Calculated properties

| Crystal | Symmetry | System | Method | Remark | Result |
|---|---|---|---|---|---|
| Cs3Zn2PaO6 | P-3m1 | - | r2SCAN | - | conduction-band effective mass parallel to the ab plane 0.95 m_0; effective electron mass in the c direction 7.0 m_0 |
| AlGeS2 | R-3m | in the unit cell of AlSnS2 | HISS | doubtful: the average over energy may be far from the value at the Fermi level itself, and can even change the other way | average DOS within approximately ±0.2 eV of the Fermi level 0.160 states/eV per atom |